At the r²SCAN with HSE06's shift level, amorphous Ga17In13Te70 (remark: a learned potential made the glass) shows a refractive index at 1550 nm of 3.898. According to r²SCAN with HSE06's shift, Ga–Se glass (24 at.% Ga and 76 at.% Se) (remark: a learned potential made the glass) has a refractive index at 1550 nm of 2.654.